First-principles data

compound & space group & functional & result \\
\hline
CaSn & Cmcm & LDA & unit cell volume (8 atoms) 226.8 Å³; volume per atom 28.35 Å³ \\
Ir₂S₃ & Pbcn & optB88-vdW & unit cell volume (20 atoms) 323.8 Å³ \\
NiO₁₀Se₂V₂ & P1̄ & r2SCAN+U & unit cell volume (Z = 1) 179.4 Å³ \\
Cd₂Mg₃S₆Zn & P1 & PBEsol & unit cell volume (Z = 1) 271.4 Å³ \\
F₆K₂NaV & R3̄m & r2SCAN+U & unit cell volume (hexagonal axes) 428.1 Å³; number of formula units Z 3 \\
LiInSiO4 & Pnma & HSE06 & unit cell volume 309.4 Å³; number of formula units Z 4; volume per atom 11.05 Å³ \\
CuF₂ & Pbca & r2SCAN+D4 & unit cell volume 129.7 Å³; number of formula units Z 4 \\
T2-Al₂C₂Mg & - & revPBE+D3(BJ) & unit cell volume 55.53 Å³; number of atoms in the cell 5 \\
chalcopyrite CuGaSe2 & I-42d & PBE & unit cell volume (Z = 4) 362.3 Å³ \\
Gd₃Ni₆Sn₂ & Im3̄m & r2SCAN & unit cell volume 763.4 Å³; number of formula units Z 4 \\
NaNi₂Sr₂Zn & P3̄m1 & r2SCAN+rVV10 & unit cell volume (Z = 1) 173.9 Å³ \\
In4AlP2As3 & R3m & PBE & unit cell volume (hexagonal axes) 811.8 Å³; number of formula units Z 3 \\
Cd₂Cl₃P₃Zr₂ & C2/m & PET-OMAD-S+D3(BJ) (machine-learned potential) & unit cell volume (20 atoms) 419.5 Å³ \\
MoPdZr₂ & Fm3̄m & r2SCAN & unit cell volume 293.3 Å³; number of formula units Z 4 \\
HfZrSe2Te2 & P-3m1 & r2SCAN+D3(BJ) & unit cell volume 337.1 Å³; number of formula units Z 2; volume per atom 28.09 Å³ \\
C₃Si₅ & P4̄m2 & PET-OMAD-S (machine-learned potential) & unit cell volume (8 atoms) 97.50 Å³ \\
AlSb & P6₃/mmc & PBEsol & unit cell volume 92.11 Å³; number of atoms in the cell 4; volume per atom 23.03 Å³ \\
Ni₃Pt & I4/mmm & PBEsol & unit cell volume 186.7 Å³; number of atoms in the cell 16 \\
Fe₂O₆W & P4₂/mnm & r2SCAN+U & unit cell volume 193.1 Å³; number of formula units Z 2 \\
2H-Se₂W & - & GFN1-xTB (tight binding) & unit cell volume 113.1 Å³; number of formula units Z 2; volume per atom 18.85 Å³ \\
KLaO₆SrW & F4̄3m & PBE & unit cell volume (Z = 4) 637.2 Å³ \\
Pb2GeSiO6 & R3 & r2SCAN+rVV10 & unit cell volume (hexagonal axes) 436.5 Å³; number of formula units Z 3; volume per atom 14.55 Å³ \\
SnGe & F-43m & r2SCAN & unit cell volume 230.2 Å³; number of atoms in the cell 8 \\
As₃Ba₂GePd₄ & P4̄m2 & r2SCAN & unit cell volume 210.8 Å³; number of atoms in the cell 10 \\
MnFeGe & Pnma & r2SCAN & unit cell volume 159.8 Å³; number of formula units Z 4; volume per atom 13.32 Å³ \\
Mn₃Si & Fm3̄m & MACE-MPA-0 (machine-learned potential) & unit cell volume 174.1 Å³; number of formula units Z 4 \\
AgCaGa₃ & I4̄m2 & PBEsol & unit cell volume 194.5 Å³; number of atoms in the cell 10 \\
LuO₃Pm & Cm & PBEsol & unit cell volume 417.3 Å³; number of formula units Z 6; volume per atom 13.91 Å³ \\
HgMg₂Te₃ & Cmc2₁ & r2SCAN+rVV10 & unit cell volume (24 atoms) 811.9 Å³; volume per atom 33.83 Å³ \\
Ba2LaSbO6 & R-3 & MACE-MPA-0 (machine-learned potential) & unit cell volume (hexagonal axes, 30 atoms) 498.2 Å³ \\
Ta & Fm3̄m & PBE & unit cell volume 75.30 Å³; number of atoms in the cell 4 \\
Cu₃O₄Zn & Pm3̄m & SevenNet-l3i5 (machine-learned potential) & unit cell volume 77.12 Å³; number of formula units Z 1 \\